DFT results

According to r2SCAN+rVV10, Ga2InLaO6 (space group C2/c) has a formation energy per atom of -2.53 eV atom⁻¹. According to r2SCAN, IrRbS2 (space group R3m) has a formation energy per atom of -0.83 eV atom⁻¹. At the r2SCAN level, Rh3CrSe4 (space group P-43m) shows a formation energy per atom of -0.33 eV atom⁻¹. According to r2SCAN, MgY2Se4 spinel has a formation energy per atom of -1.99 eV atom⁻¹.